At the GFN1-xTB (tight binding) level, CV2 (space group P-3m1, No. 164) ([11-20] axis strained uniaxially by +1.2%) (remark: without LO-TO splitting) shows a highest zone-center phonon frequency of 425 cm-1.